Calculated properties

At the MACE-MPA-0 (machine-learned potential) level, ordered Cd0.5Zn0.5S (Cm, monoclinic) shows a unit cell volume (16 atoms) of 368.2 Å³.

At the PBE+D3(BJ) level, indium monotelluride (C2/m, monoclinic) shows a unit cell volume (8 atoms) of 244.2 Å³.

At the optPBE-vdW level, CuAl5 (C2/m, monoclinic) shows a unit cell volume (Z = 2) of 189.9 Å³.

According to vdW-DF2, CsRbAlGaS4 (C2) has a unit cell volume of 505.8 Å³ and a number of atoms in the cell of 16.

At the MACE-MPA-0 (machine-learned potential) level, NiSn (P63/mmc) shows a unit cell volume (Z = 2) of 70.65 Å³.

According to DFT-PBEsol, LiInO2 (I41/amd) has a unit cell volume (16 atoms) of 173.2 Å³.

According to SevenNet-l3i5 (machine-learned potential), La2IrRu2Ni (C2/m, monoclinic) has a unit cell volume of 225.5 Å³, a number of formula units Z of 2 and a volume per atom of 18.79 Å³.

According to rSCAN, Ga5PAs2Sb2 (I-4m2) has a unit cell volume (20 atoms) of 491.9 Å³.

According to r²SCAN+D3(BJ), NbSe2 (P63mc) has a unit cell volume (12 atoms) of 261.5 Å³ and a volume per atom of 21.79 Å³.

At the PET-OMat-S (machine-learned potential) level, ordered Cd0.6Zn0.4S (R3m, rhombohedral) shows a unit cell volume (hexagonal axes) of 710.9 Å³ and a number of atoms in the cell of 30.

According to DFT-r2SCAN, Mn2FeSn3 (Cmmm) has a unit cell volume (12 atoms) of 233.0 Å³ and a volume per atom of 19.42 Å³.

According to DFT-r2SCAN, Cs2Na2SnSi11As8P4 (Pm, monoclinic) has a unit cell volume of 770.0 Å³, a number of formula units Z of 1 and a volume per atom of 27.50 Å³.